DFT results

Calculations on the Au-In-Ga compound Au3In2Ga (#63) with r²SCAN yield an E_above_hull of 9 meV atom⁻¹, an atomization energy per atom of 3.23 eV atom⁻¹, a N(E_F) of 0.33 per eV per atom, a band-structure Sommerfeld coefficient γ_band of 4.68 mJ/(mol K²), a ρ_calc of 11.83 g/cm3 and a formation energy per atom including spin-orbit coupling of -0.264 eV atom⁻¹. Calculations on the Hf-Mo-Al compound Hf2MoAl (#123) with r²SCAN yield an E_above_hull of 30 meV atom⁻¹, an atomization energy per atom of 5.78 eV atom⁻¹, a N(E_F) of 0.56 per eV per atom, a band-structure Sommerfeld coefficient γ_band of 5.24 mJ/(mol K²), a ρ_calc of 10.83 g/cm3 and a formation energy per atom including spin-orbit coupling of -0.301 eV atom⁻¹. Calculations on Sc4AsPSe2 (P2/m) with r²SCAN yield an E_above_hull of 11 meV atom⁻¹, an atomization energy per atom of 5.23 eV atom⁻¹, a N(E_F) of 0.42 per eV per atom, a band-structure Sommerfeld coefficient γ_band of 7.92 mJ/(mol K²) and a ρ_calc of 4.59 g/cm3. With r²SCAN, we obtain for the La-Ni-Ga compound La3Ni2Ga (#14) an E_above_hull of 45 meV atom⁻¹, an atomization energy per atom of 4.36 eV atom⁻¹, a N(E_F) of 0.95 per eV per atom, a band-structure Sommerfeld coefficient γ_band of 13.38 mJ/(mol K²) and a ρ_calc of 6.70 g/cm3. With r²SCAN, we obtain for the Zr-Ta-Nb compound ZrTa2Nb2 (#166) an E_above_hull of 108 meV atom⁻¹, an atomization energy per atom of 6.79 eV atom⁻¹, a N(E_F) of 1.48 per eV per atom, a band-structure Sommerfeld coefficient γ_band of 17.40 mJ/(mol K²), a ρ_calc of 11.25 g/cm3 and a formation energy per atom including spin-orbit coupling of 0.102 eV atom⁻¹. With r²SCAN, we obtain for the Y-Cu-Ag compound YCuAg (#12) an E_above_hull of 6 meV atom⁻¹, an atomization energy per atom of 3.90 eV atom⁻¹, a N(E_F) of 0.46 per eV per atom, a band-structure Sommerfeld coefficient γ_band of 3.21 mJ/(mol K²) and a ρ_calc of 7.34 g/cm3. Calculations on the magnesium bismuth nitride Mg2BiN (#166) with r²SCAN yield an E_above_hull of 29 meV atom⁻¹, an atomization energy per atom of 3.24 eV atom⁻¹, a N(E_F) of 0.10 per eV per atom, a band-structure Sommerfeld coefficient γ_band of 0.92 mJ/(mol K²), a ρ_calc of 6.41 g/cm3 and a formation energy per atom including spin-orbit coupling of -0.605 eV atom⁻¹. Calculations on the Sr-Rh-Sn compound Sr2Rh5Sn4 (#69) with r²SCAN yield an E_above_hull of 32 meV atom⁻¹, an atomization energy per atom of 4.59 eV atom⁻¹, a N(E_F) of 0.46 per eV per atom, a band-structure Sommerfeld coefficient γ_band of 12.1 mJ/(mol K²), a ρ_calc of 7.98 g/cm3 and a formation energy per atom including spin-orbit coupling of -0.601 eV atom⁻¹. Calculations on the Sr-Ga-Al compound Sr3Ga4Al7 (#12) with r²SCAN yield an E_above_hull of 86 meV atom⁻¹, an atomization energy per atom of 3.30 eV atom⁻¹, a N(E_F) of 0.28 per eV per atom, a band-structure Sommerfeld coefficient γ_band of 9.4 mJ/(mol K²) and a ρ_calc of 4.11 g/cm3. With r²SCAN, we obtain for Yb2Na4SiP4 (#9) an E_above_hull of 15 meV atom⁻¹, an atomization energy per atom of 3.25 eV atom⁻¹, a N(E_F) of 0.31 per eV per atom, a band-structure Sommerfeld coefficient γ_band of 8.0 mJ/(mol K²), a ρ_calc of 4.01 g/cm3 and a formation energy per atom including spin-orbit coupling of -0.833 eV atom⁻¹. Calculations on Y4AuSe3 (Cmmm) with r²SCAN yield an E_above_hull of 25 meV atom⁻¹, an atomization energy per atom of 5.19 eV atom⁻¹, a N(E_F) of 0.56 per eV per atom, a band-structure Sommerfeld coefficient γ_band of 10.48 mJ/(mol K²), a ρ_calc of 6.64 g/cm3 and a formation energy per atom including spin-orbit coupling of -1.775 eV atom⁻¹. With r²SCAN, we obtain for Ag3Cl2F3 (#8) an E_above_hull of 39 meV atom⁻¹, an atomization energy per atom of 2.71 eV atom⁻¹, a N(E_F) of 0.40 per eV per atom, a band-structure Sommerfeld coefficient γ_band of 7.60 mJ/(mol K²) and a ρ_calc of 4.71 g/cm3. Calculations on ordered Ba0.5Sr0.5Pd5 (#47) with r²SCAN yield an E_above_hull of 1 meV atom⁻¹, an atomization energy per atom of 4.11 eV atom⁻¹, a N(E_F) of 0.88 per eV per atom, a band-structure Sommerfeld coefficient γ_band of 12.42 mJ/(mol K²) and a ρ_calc of 9.42 g/cm3. Calculations on the Y-Rh-Sn compound Y3Rh2Sn3 (#63) with r²SCAN yield an E_above_hull of 5 meV atom⁻¹, an atomization energy per atom of 5.05 eV atom⁻¹, a N(E_F) of 0.53 per eV per atom, a band-structure Sommerfeld coefficient γ_band of 10.00 mJ/(mol K²), a ρ_calc of 7.46 g/cm3 and a formation energy per atom including spin-orbit coupling of -0.922 eV atom⁻¹. With r2SCAN+rVV10, we obtain for GdCCl (C2/m) an E_above_hull of 0.0 meV atom⁻¹, an atomization energy per atom of 5.94 eV atom⁻¹, a N(E_F) of 0.25 per eV per atom, a band-structure Sommerfeld coefficient γ_band of 1.80 mJ/(mol K²) and a ρ_calc of 5.58 g/cm3. Calculations on TaAm3O6Cl3 (#176) with r²SCAN yield an E_above_hull of 0.0 meV atom⁻¹, an atomization energy per atom of 5.73 eV atom⁻¹, a N(E_F) of 0.60 per eV per atom, a band-structure Sommerfeld coefficient γ_band of 18.6 mJ/(mol K²), a ρ_calc of 9.51 g/cm3 and a formation energy per atom including spin-orbit coupling of -3.025 eV atom⁻¹.